Ba4Bi3F17 in #1
functional: r²SCAN
elastic constant (C11): 112 GPa
elastic constant (C12): 50.9 GPa
elastic constant (C13): 55.7 GPa
elastic constant (C22): 107 GPa
elastic constant (C23): 50.1 GPa
elastic constant (C33): 102 GPa

CsFeF4 in #51
functional: r2SCAN+U
elastic constant (C44): 19.6 GPa
elastic constant (C55): 17.3 GPa
elastic constant (C66): 22.0 GPa

SrZn2Ga2 in #139
functional: r²SCAN
elastic constant (C11): 108 GPa
elastic constant (C12): 15.8 GPa
elastic constant (C13): 45.7 GPa
elastic constant (C33): 96.5 GPa
elastic constant (C44): 40.4 GPa
elastic constant (C66): 33.1 GPa

La3Y3MgS8 in #166
functional: r²SCAN
elastic constant (C11): 134 GPa
elastic constant (C12): 42.8 GPa
elastic constant (C13): 61.1 GPa
elastic constant (C33): 122 GPa
elastic constant (C44): 62.5 GPa
elastic constant (C14): -23.7 GPa

Hf4TaC5 in #87
functional: r²SCAN
elastic constant (C11): 561 GPa
elastic constant (C12): 123 GPa
elastic constant (C13): 115 GPa
elastic constant (C33): 563 GPa
elastic constant (C44): 202 GPa
elastic constant (C66): 211 GPa

Sc5Pd6Zn in Immm
functional: r²SCAN
elastic constant (C11): 181 GPa
elastic constant (C12): 101 GPa
elastic constant (C13): 85.9 GPa
elastic constant (C22): 153 GPa
elastic constant (C23): 107 GPa
elastic constant (C33): 178 GPa

Ca2CoPtO6 in #2
functional: r2SCAN+U
elastic constant (C44): 37.0 GPa
elastic constant (C55): 72.3 GPa
elastic constant (C66): 63.9 GPa
elastic constant (C14): -8.4 GPa
elastic constant (C15): 12.6 GPa
elastic constant (C16): 13.1 GPa

NaNb3Cl8 in #166
functional: r²SCAN
elastic constant (C11): 82.9 GPa
elastic constant (C12): 27.0 GPa
elastic constant (C13): 8.4 GPa
elastic constant (C33): 25.6 GPa
elastic constant (C44): 7.0 GPa
elastic constant (C14): -1.7 GPa

MnFeCo2 in #44
functional: r²SCAN
elastic constant (C11): 283 GPa
elastic constant (C12): 127 GPa
elastic constant (C13): 118 GPa
elastic constant (C22): 356 GPa
elastic constant (C23): 52.6 GPa
elastic constant (C33): 325 GPa

TaNbCrFe in #99
functional: r²SCAN
elastic constant (C11): 339 GPa
elastic constant (C12): 128 GPa
elastic constant (C13): 119 GPa
elastic constant (C33): 350 GPa
elastic constant (C44): 57.3 GPa
elastic constant (C66): 52.6 GPa

NiRh2B2 in #15
functional: r²SCAN
elastic constant (C46): 27.7 GPa

orthorhombic CsPbBr3
functional: r2SCAN+rVV10
elastic constant (C11): 32.1 GPa
elastic constant (C12): 13.8 GPa
elastic constant (C13): 18.9 GPa
elastic constant (C22): 40.8 GPa
elastic constant (C23): 14.6 GPa
elastic constant (C33): 18.6 GPa

NiMoO4 in Cmcm
functional: r2SCAN+U
elastic constant (C44): 56.6 GPa
elastic constant (C55): 43.7 GPa
elastic constant (C66): 43.1 GPa

Ca2(AsO4)Cl in Pbcm
functional: r²SCAN
elastic constant (C11): 102 GPa
elastic constant (C12): 41.3 GPa
elastic constant (C13): 20.4 GPa
elastic constant (C22): 151 GPa
elastic constant (C23): 38.8 GPa
elastic constant (C33): 138 GPa

MgRh4Al3 in #123
functional: r²SCAN
elastic constant (C11): 346 GPa
elastic constant (C12): 119 GPa
elastic constant (C13): 115 GPa
elastic constant (C33): 338 GPa
elastic constant (C44): 114 GPa
elastic constant (C66): 116 GPa

Ba2InGaS5 in #36
functional: r2SCAN+rVV10
elastic constant (C11): 93.6 GPa
elastic constant (C12): 39.7 GPa
elastic constant (C13): 28.6 GPa
elastic constant (C22): 55.0 GPa
elastic constant (C23): 45.0 GPa
elastic constant (C33): 63.7 GPa

C6H6CoNO3P in #2
functional: r2SCAN+rVV10
elastic constant (C24): -3.1 GPa
elastic constant (C25): 2.2 GPa
elastic constant (C26): -16.4 GPa
elastic constant (C34): -2.2 GPa
elastic constant (C35): 1.1 GPa
elastic constant (C36): 0.0 GPa

La3Au4Al7 in C2/m
functional: r²SCAN
elastic constant (C46): -7.1 GPa

KNi(CO3)2 in #148
functional: r2SCAN+U
elastic constant (C11): 119 GPa
elastic constant (C12): 28.5 GPa
elastic constant (C13): 34.5 GPa
elastic constant (C33): 58.8 GPa
elastic constant (C44): 19.4 GPa
elastic constant (C14): 9.4 GPa

LaRuZn2 in #62
functional: r²SCAN
elastic constant (C11): 122 GPa
elastic constant (C12): 76.9 GPa
elastic constant (C13): 70.7 GPa
elastic constant (C22): 122 GPa
elastic constant (C23): 67.1 GPa
elastic constant (C33): 103 GPa

MgZr2Pd3 in #123
functional: r²SCAN
elastic constant (C11): 126 GPa
elastic constant (C12): 112 GPa
elastic constant (C13): 103 GPa
elastic constant (C33): 168 GPa
elastic constant (C44): 37.0 GPa
elastic constant (C66): 49.3 GPa

BaAuGe2 in #63
functional: r²SCAN
elastic constant (C44): 39.0 GPa
elastic constant (C55): 32.6 GPa
elastic constant (C66): 38.6 GPa

InSbSe2 in #166
functional: r2SCAN+rVV10
elastic constant (C11): 85.3 GPa
elastic constant (C12): 25.1 GPa
elastic constant (C13): 34.9 GPa
elastic constant (C33): 50.7 GPa
elastic constant (C44): 41.5 GPa
elastic constant (C14): 21.7 GPa

Ag7VF12 in #148
functional: r²SCAN
elastic constant (C15): -0.3 GPa